Q: What does r²SCAN give for the Y-Zn-Al compound Y₃ZnAl (space group Cmcm, orthorhombic)?
A: The stiffness matrix element C44 is 56.8 GPa, the stiffness matrix element C55 is 29.1 GPa and the stiffness matrix element C66 is 56.9 GPa.

Task: estimate the r²SCAN result for BiMg₂InO₆ (bismuth magnesium indium oxide) (space group R3, rhombohedral).
Answer: stiffness matrix element C11 266 GPa, stiffness matrix element C12 110 GPa, stiffness matrix element C13 87.7 GPa, stiffness matrix element C33 229 GPa, stiffness matrix element C44 78.8 GPa and stiffness matrix element C14 3.9 GPa

Task: estimate the r²SCAN result for CaCu₄P₂ (calcium copper phosphide) (space group P4₂/mnm, tetragonal).
Answer: stiffness matrix element C11 185 GPa, stiffness matrix element C12 79.5 GPa, stiffness matrix element C13 75.2 GPa, stiffness matrix element C33 208 GPa, stiffness matrix element C44 66.4 GPa and stiffness matrix element C66 60.2 GPa

Task: estimate the r²SCAN result for Ba₂In₆Ge₃ (barium indium germanide) (space group P-62m, hexagonal) (remark: elastically unstable).
Answer: stiffness matrix element C11 44.8 GPa, stiffness matrix element C12 46.0 GPa, stiffness matrix element C13 30.3 GPa, stiffness matrix element C33 63.5 GPa and stiffness matrix element C44 1.1 GPa

Task: estimate the r2SCAN+rVV10 and r2SCAN result for InSbSe (space group Cm, monoclinic).
Answer: stiffness matrix element C11 68.1 GPa, stiffness matrix element C12 21.5 GPa, stiffness matrix element C13 19.6 GPa, stiffness matrix element C22 88.0 GPa, stiffness matrix element C23 24.9 GPa and stiffness matrix element C33 36.4 GPa

Task: estimate the r²SCAN result for the Ba-Ga-Bi compound Ba₅Ga₅Bi (space group P-6m2, hexagonal).
Answer: stiffness matrix element C11 63.2 GPa, stiffness matrix element C12 18.8 GPa, stiffness matrix element C13 13.3 GPa, stiffness matrix element C33 68.0 GPa and stiffness matrix element C44 18.9 GPa

Q: What does r²SCAN give for the Fe-Ni-Pt compound FeNi₂Pt (space group P4/mmm, tetragonal)?
A: The stiffness matrix element C11 is 321 GPa, the stiffness matrix element C12 is 176 GPa, the stiffness matrix element C13 is 170 GPa, the stiffness matrix element C33 is 307 GPa, the stiffness matrix element C44 is 141 GPa and the stiffness matrix element C66 is 136 GPa.

Task: estimate the r2SCAN+U result for Y₄MgCr₃O₁₂ (yttrium magnesium chromium oxide) (space group P-1, triclinic).
Answer: stiffness matrix element C24 -0.7 GPa, stiffness matrix element C25 -2.0 GPa, stiffness matrix element C26 -0.7 GPa, stiffness matrix element C34 2.9 GPa, stiffness matrix element C35 5.2 GPa and stiffness matrix element C36 -0.3 GPa

Task: estimate the r2SCAN+U result for LiFeP₃O₉ (space group P2₁2₁2₁, orthorhombic).
Answer: stiffness matrix element C44 24.1 GPa, stiffness matrix element C55 40.9 GPa and stiffness matrix element C66 52.8 GPa

Q: What does r²SCAN give for Ba₂IrO₅ (barium iridium oxide) (space group Pnma, orthorhombic)?
A: The stiffness matrix element C44 is 47.6 GPa, the stiffness matrix element C55 is 45.7 GPa and the stiffness matrix element C66 is 47.4 GPa.

Task: estimate the r²SCAN result for the Fe-Pd-Au compound FePd₂Au₂ (space group I4/mmm, tetragonal).
Answer: stiffness matrix element C11 216 GPa, stiffness matrix element C12 123 GPa, stiffness matrix element C13 155 GPa, stiffness matrix element C33 190 GPa, stiffness matrix element C44 59.3 GPa and stiffness matrix element C66 41.7 GPa

Q: What does r²SCAN give for CaScGe₂ (calcium scandium germanide) (space group Amm2, orthorhombic)?
A: The stiffness matrix element C44 is 42.1 GPa, the stiffness matrix element C55 is 36.7 GPa and the stiffness matrix element C66 is 71.1 GPa.

Q: What does r²SCAN give for Y4Ag3Ga (space group R-3m)?
A: The stiffness matrix element C11 is 116 GPa, the stiffness matrix element C12 is 53.9 GPa, the stiffness matrix element C13 is 48.1 GPa, the stiffness matrix element C33 is 118 GPa, the stiffness matrix element C44 is 26.5 GPa and the stiffness matrix element C14 is -8.4 GPa.

Q: What does r²SCAN give for BaZn2(PO4)2 (space group P21/c)?
A: The stiffness matrix element C11 is 97.4 GPa, the stiffness matrix element C12 is 48.1 GPa, the stiffness matrix element C13 is 52.4 GPa, the stiffness matrix element C22 is 115 GPa, the stiffness matrix element C23 is 42.4 GPa and the stiffness matrix element C33 is 71.8 GPa.

Q: What does r²SCAN give for K₃Ho(PO₄)₂ (space group P2₁/m, monoclinic)?
A: The stiffness matrix element C11 is 95.2 GPa, the stiffness matrix element C12 is 22.9 GPa, the stiffness matrix element C13 is 33.3 GPa, the stiffness matrix element C22 is 128 GPa, the stiffness matrix element C23 is 43.9 GPa and the stiffness matrix element C33 is 157 GPa.

Q: What does r²SCAN give for the Cr-Co-Ir compound Cr₂Co₃Ir₃ (space group Pm, monoclinic)?
A: The stiffness matrix element C11 is 411 GPa, the stiffness matrix element C12 is 109 GPa, the stiffness matrix element C13 is 136 GPa, the stiffness matrix element C22 is 407 GPa, the stiffness matrix element C23 is 113 GPa and the stiffness matrix element C33 is 388 GPa.

Task: estimate the r²SCAN result for the Ca-Sc-Zn compound Ca₃ScZn₄ (space group P4/mmm, tetragonal).
Answer: stiffness matrix element C11 70.5 GPa, stiffness matrix element C12 34.6 GPa, stiffness matrix element C13 28.7 GPa, stiffness matrix element C33 77.6 GPa, stiffness matrix element C44 39.0 GPa and stiffness matrix element C66 44.2 GPa

Q: What does r²SCAN give for the Zr-Ni-Al compound Zr₂NiAl (space group P-1, triclinic)?
A: The stiffness matrix element C11 is 173 GPa, the stiffness matrix element C12 is 96.9 GPa, the stiffness matrix element C13 is 92.0 GPa, the stiffness matrix element C22 is 208 GPa, the stiffness matrix element C23 is 81.2 GPa and the stiffness matrix element C33 is 201 GPa.

Q: What does r²SCAN give for MgAl2O4 (space group Cmcm)?
A: The stiffness matrix element C11 is 514 GPa, the stiffness matrix element C12 is 48.8 GPa, the stiffness matrix element C13 is 91.6 GPa, the stiffness matrix element C22 is 474 GPa, the stiffness matrix element C23 is 134 GPa and the stiffness matrix element C33 is 425 GPa.

Task: estimate the r2SCAN+rVV10 result for BaAg₂SiSe₂S₂ (space group C2, monoclinic).
Answer: stiffness matrix element C11 75.7 GPa, stiffness matrix element C12 37.0 GPa, stiffness matrix element C13 40.6 GPa, stiffness matrix element C22 58.4 GPa, stiffness matrix element C23 41.9 GPa and stiffness matrix element C33 78.9 GPa

Q: What does r2SCAN+U+rVV10 give for Fe₇Sb₁₀O₁₈Br₈ (space group P-1, triclinic)?
A: The stiffness matrix element C11 is 47.1 GPa, the stiffness matrix element C12 is 27.3 GPa, the stiffness matrix element C13 is 30.0 GPa, the stiffness matrix element C22 is 56.7 GPa, the stiffness matrix element C23 is 22.1 GPa and the stiffness matrix element C33 is 60.2 GPa.

Task: estimate the r2SCAN+rVV10 result for C₁₂H₁₂Cl₂CoN₂ (space group P-1, triclinic).
Answer: stiffness matrix element C11 19.7 GPa, stiffness matrix element C12 17.3 GPa, stiffness matrix element C13 14.2 GPa, stiffness matrix element C22 29.9 GPa, stiffness matrix element C23 14.4 GPa and stiffness matrix element C33 18.0 GPa

Task: estimate the r²SCAN result for Sr2PdAl2 (space group C2/c).
Answer: stiffness matrix element C46 3.0 GPa

Q: What does r²SCAN give for the Sc-Ni-Rh-Ga compound ScNiRh₄Ga₂ (space group P4/mmm, tetragonal)?
A: The stiffness matrix element C11 is 328 GPa, the stiffness matrix element C12 is 115 GPa, the stiffness matrix element C13 is 151 GPa, the stiffness matrix element C33 is 296 GPa, the stiffness matrix element C44 is 91.0 GPa and the stiffness matrix element C66 is 74.6 GPa.

Q: What does r²SCAN give for CuMnTeS (space group R3m, rhombohedral)?
A: The stiffness matrix element C11 is 74.0 GPa, the stiffness matrix element C12 is 54.3 GPa, the stiffness matrix element C13 is 48.6 GPa, the stiffness matrix element C33 is 78.2 GPa, the stiffness matrix element C44 is 13.6 GPa and the stiffness matrix element C14 is -6.1 GPa.

Task: estimate the r²SCAN result for K2NaCo(CN)6 (space group P21/c).
Answer: stiffness matrix element C46 0.5 GPa

Q: What does r2SCAN+rVV10 give for Ca₂HfSe₄ (calcium hafnium selenide) (space group Pbam, orthorhombic)?
A: The stiffness matrix element C11 is 90.5 GPa, the stiffness matrix element C12 is 45.9 GPa, the stiffness matrix element C13 is 31.8 GPa, the stiffness matrix element C22 is 70.5 GPa, the stiffness matrix element C23 is 40.1 GPa and the stiffness matrix element C33 is 107 GPa.

Task: estimate the r²SCAN result for Sc₅Se₇ (scandium selenide) (space group C2/m, monoclinic).
Answer: stiffness matrix element C44 21.0 GPa, stiffness matrix element C55 38.2 GPa, stiffness matrix element C66 54.2 GPa, stiffness matrix element C15 -5.7 GPa, stiffness matrix element C25 -0.4 GPa and stiffness matrix element C35 0.4 GPa

Task: estimate the r2SCAN+rVV10 result for C₁₂H₂AgBr₂N₄ (space group P-1, triclinic).
Answer: stiffness matrix element C45 3.5 GPa, stiffness matrix element C46 -1.7 GPa and stiffness matrix element C56 -0.3 GPa

Q: What does r2SCAN+rVV10 give for ordered MoTe₀.₅Se₀.₅S (space group P3m1, trigonal)?
A: The stiffness matrix element C11 is 188 GPa, the stiffness matrix element C12 is 55.4 GPa, the stiffness matrix element C13 is 11.4 GPa, the stiffness matrix element C33 is 50.2 GPa, the stiffness matrix element C44 is 15.6 GPa and the stiffness matrix element C14 is -0.1 GPa.

Q: What does r²SCAN give for Ca3Au2Ga4 (space group C2/m)?
A: The stiffness matrix element C11 is 105 GPa, the stiffness matrix element C12 is 51.8 GPa, the stiffness matrix element C13 is 28.9 GPa, the stiffness matrix element C22 is 120 GPa, the stiffness matrix element C23 is 45.1 GPa and the stiffness matrix element C33 is 101 GPa.

Q: What does r2SCAN+rVV10 give for In₃AsSe₆ (space group P-1, triclinic)?
A: The stiffness matrix element C24 is -3.8 GPa, the stiffness matrix element C25 is 2.1 GPa, the stiffness matrix element C26 is -5.1 GPa, the stiffness matrix element C34 is 8.3 GPa, the stiffness matrix element C35 is 2.8 GPa and the stiffness matrix element C36 is -6.5 GPa.